Calculated properties

* La12MgNi6 in Im-3, #204: DFT-r2SCAN density of states at the Fermi level 0.97 per eV per atom
* Y3IrSn in Cmcm, #63: DFT-r2SCAN density of states at the Fermi level 0.81 per eV per atom
* MgHf2In3 in Cmmm, #65: DFT-r2SCAN density of states at the Fermi level 0.33 per eV per atom
* YMgNiCu in F-43m: DFT-r2SCAN density of states at the Fermi level 0.65 per eV per atom
* Ce6B2C3Br3 in P2/m, #10: DFT-r2SCAN density of states at the Fermi level 0.46 per eV per atom
* Sc3Zr2 in C2/m, #12: DFT-r2SCAN density of states at the Fermi level 0.82 per eV per atom
* Ca8Pd2Au in Cm, #8: DFT-r2SCAN density of states at the Fermi level 0.63 per eV per atom
* MnFeAl in P4/nmm: DFT-r2SCAN density of states at the Fermi level 0.51 per eV per atom
* MgNiIr2 in Cm, #8: DFT-r2SCAN density of states at the Fermi level 0.60 per eV per atom
* Ca3Cu9Ga2 in Immm, #71: DFT-r2SCAN density of states at the Fermi level 0.41 per eV per atom
* ScZr2Ru in Imm2, #44: DFT-r2SCAN density of states at the Fermi level 0.64 per eV per atom
* Rh4Si5 in P21/m, #11: DFT-r2SCAN density of states at the Fermi level 0.13 per eV per atom
* Hf2Rh3Ga in P-3m1, #164: DFT-r2SCAN density of states at the Fermi level 0.81 per eV per atom
* Zr6GaSn2 in P-62m, #189: DFT-r2SCAN density of states at the Fermi level 0.69 per eV per atom
* Ni3GaSn5 in C2/m, #12: DFT-r2SCAN density of states at the Fermi level 0.28 per eV per atom
* Sc2Ti4Al3N3 in C2/c, #15: DFT-r2SCAN density of states at the Fermi level 0.41 per eV per atom
* Nb2RhIr3 in Cmmm, #65: DFT-r2SCAN density of states at the Fermi level 0.51 per eV per atom
* W2N3 in P63/mmc: r²SCAN+rVV10 density of states at the Fermi level 0.37 per eV per atom
* CuAu6Al3 in P21/m: DFT-r2SCAN density of states at the Fermi level 0.26 per eV per atom
* La2WMoC3 in Cm: DFT-r2SCAN density of states at the Fermi level 0.32 per eV per atom
* ordered LaAuSn0.5Ge0.5 in P3m1, #156: DFT-r2SCAN density of states at the Fermi level 0.16 per eV per atom
* ordered Pt3In0.75Al0.25 in P4/mmm, #123: DFT-r2SCAN density of states at the Fermi level 0.76 per eV per atom
* PdPt15Zn4 in P4/mmm: DFT-r2SCAN density of states at the Fermi level 0.80 per eV per atom
* NiAuZn in P21/m, #11: DFT-r2SCAN density of states at the Fermi level 0.42 per eV per atom